Calculated properties

Br$_{6}$LiNaPu in P$\bar{3}$1c was studied in r2SCAN+U, where its abs(m$_{spin}$) on Pu (SOC) equals 3.83 Bohr magnetons and its total spin magnetization with SOC equals 3.87 μB per formula unit.

Within r2SCAN+U, CaF$_{5}$W in C2/c is found to have an abs(m$_{spin}$) on W (SOC) of 1.43 Bohr magnetons.

IrLi$_{2}$O$_{6}$Tl$_{2}$ in C2/m was studied in r2SCAN, where its abs(m$_{spin}$) on Ir (SOC) equals 0.44 Bohr magnetons and its total spin magnetization with SOC equals 0.88 μB per formula unit.

Rb3Tl3PuBr8 in R-3m was studied in r2SCAN+U, where its abs(m$_{spin}$) on Pu (SOC) equals 5.37 Bohr magnetons and its total spin magnetization with SOC equals 5.79 μB per formula unit.